| Crystal | Space group | Functional | Mean linear thermal expansivity at 300 K [ppm/K] | Mean Gruneisen parameter ⟨γ⟩ (300 K) | Constant-pressure heat capacity (Cp) at 300 K [J/(mol K)] | Entropy S at T = 298.15 K [J/(mol K)] | experiment |
|---|---|---|---|---|---|---|---|
| hexagonal Ru3LaB2 | P6/mmm, no. 191 | PET-OMAD-S (machine-learned potential) | 9.401 | 2.243 | 130.98 | 169.20 | - |
| rock-salt rubidium iodide (RbI) | Fm-3m, no. 225 | PET-OMAD-S (machine-learned potential) | 43.88 | 1.673 | 52.86 | 120.52 | linear thermal expansion coefficient = 43 10⁻⁶/K (NaCl type), Grüneisen parameter = 1.5 (expansion), heat capacity = 12.5 cal/(mol K) (298 K), standard entropy = 118.4 J/(mol K) (B1, 298.15 K) |